Simulation summary

Formula & Symmetry & Theory & Remark & Result \\
\hline
trigonal Zn2CdMn3Te6 & P312, no. 149 & DFT-PBE & not the ground state & volume of the conventional unit cell 300.7 Å³; number of formula units Z 1; volume per atom 25.06 Å³ \\
cubic TiTaW2 & F-43m, no. 216 & DFT-r2SCAN & - & volume of the conventional unit cell 262.7 Å³; number of atoms in the cell 16 \\
rhombohedral KAsSeTe & R3m, no. 160 & DFT-HSE06 & - & volume of the conventional unit cell (hexagonal axes) 347.1 Å³; number of atoms in the cell 12 \\
CrB-type yttrium monosilicide & Cmcm, no. 63 & DFT-r2SCAN & - & volume of the conventional unit cell (Z = 4) 173.8 Å³; volume per atom 21.72 Å³ \\